Task: estimate the r²SCAN+rVV10 result for AuBS$_2$ in C2/c.
Answer: m$_e$* 1.40 m0